{"compound": "Sr3Pt4Si2", "space_group": "C2/m", "method": "r²SCAN", "average Bader charge of Sr [e]": 1.41, "average Bader charge of Pt [e]": -1.54, "average Bader charge of Si [e]": 0.98}
{"compound": "Sr2Pt2Ag", "space_group": "C2/c", "method": "r²SCAN", "average Bader charge of Sr [e]": 1.36, "average Bader charge of Pt [e]": -1.15, "average Bader charge of Ag [e]": -0.41}
{"compound": "monoclinic Ca4Pd4As3", "space_group": "C2/c, monoclinic", "method": "r²SCAN", "average Bader charge of Ca [e]": 1.39, "average Bader charge of Pd [e]": -0.70, "average Bader charge of As [e]": -0.92}
{"compound": "monoclinic NaOH", "space_group": "P2_1/m, monoclinic", "method": "r2SCAN+rVV10", "average Bader charge of Na [e]": 0.87, "average Bader charge of O [e]": -1.38, "average Bader charge of H [e]": 0.51}
{"compound": "monoclinic C6H8N4O2", "space_group": "P2_1/c, monoclinic", "method": "r2SCAN+rVV10", "average Bader charge of C [e]": 0.63, "average Bader charge of H [e]": 0.45, "average Bader charge of O [e]": -1.21, "average Bader charge of N [e]": -1.25}
{"compound": "monoclinic Ba2CoNi4Ge4", "space_group": "C2/m, monoclinic", "method": "r²SCAN", "average Bader charge of Ba [e]": 1.26, "average Bader charge of Co [e]": 0.21, "average Bader charge of Ni [e]": -0.31, "average Bader charge of Ge [e]": -0.38}
{"compound": "hexagonal Nb4GaC2S", "space_group": "P-6m2, hexagonal", "method": "r²SCAN", "average Bader charge of Nb [e]": 1.44, "average Bader charge of Ga [e]": -0.72, "average Bader charge of C [e]": -1.89, "average Bader charge of S [e]": -1.26}
{"compound": "monoclinic Rb2CaThSe4", "space_group": "P2/m, monoclinic", "method": "r2SCAN+rVV10", "average Bader charge of Rb [e]": 0.79, "average Bader charge of Ca [e]": 1.51, "average Bader charge of Th [e]": 2.26, "average Bader charge of Se [e]": -1.34}
{"compound": "Ba3GeO", "space_group": "Pnma", "method": "r2SCAN+rVV10", "average Bader charge of Ba [e]": 1.21, "average Bader charge of Ge [e]": -2.14, "average Bader charge of O [e]": -1.48}
{"compound": "rhombohedral CaSnO3", "space_group": "R-3c, rhombohedral", "method": "r²SCAN", "average Bader charge of Ca [e]": 1.61, "average Bader charge of Sn [e]": 2.59, "average Bader charge of O [e]": -1.40}
{"compound": "monoclinic CuFe3(PO4)4", "space_group": "Pm, monoclinic", "method": "r2SCAN+U", "average Bader charge of Cu [e]": 1.50, "average Bader charge of Fe [e]": 2.03, "average Bader charge of P [e]": 3.87, "average Bader charge of O [e]": -1.44}
{"compound": "VSb2Se4", "space_group": "C2/m", "method": "r2SCAN+rVV10", "average Bader charge of V [e]": 1.21, "average Bader charge of Sb [e]": 1.01, "average Bader charge of Se [e]": -0.81}
{"compound": "monoclinic C6H16Cl2N2O3", "space_group": "P2_1, monoclinic", "method": "r2SCAN+rVV10", "average Bader charge of C [e]": 0.47, "average Bader charge of H [e]": 0.29, "average Bader charge of O [e]": -1.21, "average Bader charge of N [e]": -1.14, "average Bader charge of Cl [e]": -0.75}
{"compound": "Ru5Ir", "space_group": "Cm", "method": "r²SCAN", "average Bader charge of Ru [e]": 0.07, "average Bader charge of Ir [e]": -0.35}
{"compound": "rhombohedral BaMg2Zn2Ge2", "space_group": "R-3m, rhombohedral", "method": "r²SCAN", "average Bader charge of Ba [e]": 1.22, "average Bader charge of Mg [e]": 1.55, "average Bader charge of Zn [e]": -0.58, "average Bader charge of Ge [e]": -1.57}
{"compound": "tetragonal FeCoGaAl", "space_group": "I-4m2, tetragonal", "method": "r²SCAN", "average Bader charge of Fe [e]": -0.71, "average Bader charge of Co [e]": -1.08, "average Bader charge of Ga [e]": -0.03, "average Bader charge of Al [e]": 1.81}
{"compound": "rhombohedral Sc4Pt2AgGa", "space_group": "R-3m, rhombohedral", "method": "r²SCAN", "average Bader charge of Sc [e]": 1.60, "average Bader charge of Pt [e]": -2.19, "average Bader charge of Ag [e]": -1.03, "average Bader charge of Ga [e]": -1.01}
{"compound": "AgMo3O6(PO4)2", "space_group": "P21/m", "method": "r2SCAN+U", "average Bader charge of Ag [e]": 0.86, "average Bader charge of Mo [e]": 2.81, "average Bader charge of P [e]": 3.91, "average Bader charge of O [e]": -1.22}
{"compound": "K3Sb7O9S3", "space_group": "P63", "method": "r²SCAN", "average Bader charge of K [e]": 0.86, "average Bader charge of Sb [e]": 1.75, "average Bader charge of O [e]": -1.30, "average Bader charge of S [e]": -1.04}
{"compound": "La3Rh2Zn4", "space_group": "C2/m", "method": "r²SCAN", "average Bader charge of La [e]": 1.41, "average Bader charge of Rh [e]": -1.32, "average Bader charge of Zn [e]": -0.39}
{"compound": "CaMg2BiP", "space_group": "P3m1", "method": "r2SCAN+rVV10", "average Bader charge of Ca [e]": 1.44, "average Bader charge of Mg [e]": 1.57, "average Bader charge of Bi [e]": -2.22, "average Bader charge of P [e]": -2.37}
{"compound": "triclinic PbPt2O4", "space_group": "P-1, triclinic", "method": "r²SCAN", "average Bader charge of Pb [e]": 1.46, "average Bader charge of Pt [e]": 1.18, "average Bader charge of O [e]": -0.96}
{"compound": "tetragonal Ca7Ni4Ge13", "space_group": "P4/m, tetragonal", "method": "r²SCAN", "average Bader charge of Ca [e]": 1.35, "average Bader charge of Ni [e]": -0.44, "average Bader charge of Ge [e]": -0.59}
{"compound": "Hf4TiZn", "space_group": "P4/mmm", "method": "r²SCAN", "average Bader charge of Hf [e]": 0.24, "average Bader charge of Ti [e]": 0.18, "average Bader charge of Zn [e]": -1.14}